First-principles data

TiMoN (space group P4/nmm, no. 129)
functional: PET-MAD-S 1.6 (machine-learned potential)
heat of formation: -1.2 eV per atom

TlPuH2Cl8 (space group P-1, no. 2)
functional: r2SCAN+rVV10
effective mass of holes at an angle of 11° to [01−1]: 0.65 m₀
hole eff. mass (12° from bc-plane normal): 2.0 m₀

Li2SmHoTe4 (space group P2/m, no. 10)
functional: r2SCAN+rVV10
effective mass of holes normal to the (100) plane: 0.26 m₀
hole effective mass along the c axis: 1.2 m₀
effective hole mass parallel to b: 1.3 m₀

Fr6BaCl8 (space group Fm-3m, no. 225)
functional: r2SCAN+rVV10
distance to the convex hull: 69 meV/atom
density ρ: 4.18 g/cc
SOC-corrected formation energy: -2.350 eV per atom

Sc6WO12 (space group R-3, no. 148), H_i defect
functional: r2SCAN with HSE06 band edges
transition level ε(1+/0) measured from the VBM: 3.68 eV
transition level ε(1+/0) measured down from the CBM: 0.98 eV

SrCu2Sb2 (space group I4/mmm)
functional: r2SCAN
⟨q_Bader⟩(Sr): 1.43 e
⟨q_Bader⟩(Cu): -0.05 e
⟨q_Bader⟩(Sb): -0.67 e

C2H3K2O5P (space group P21/c, no. 14)
functional: r2SCAN+rVV10 shifted to the HSE06 gap
threshold energy for direct absorption of 1 per micrometer: 7.02 eV
calculated absorption onset energy minus bandgap: 0.02 eV
threshold energy for direct absorption of 10 per micrometer: 7.48 eV
direct-transition absorption coefficient α(589 nm): 0.00 per μm
ideal PCE at 0.5 μm absorber thickness (direct transitions only): 0.0 %

SrAl3 (space group P63/mmc, no. 194)
functional: r2SCAN
plasma frequency: 4.92 eV
root-mean-square Fermi velocity: 6.25 ×10⁵ m/s
product of resistivity and mean free path: 14.0 ×10⁻¹⁶ Ω m²
lowest plasma frequency ω_p: 3.62 eV
maximum plasma frequency: 6.81 eV
ρλ along the most favorable axis: 8.12 ×10⁻¹⁶ Ω m²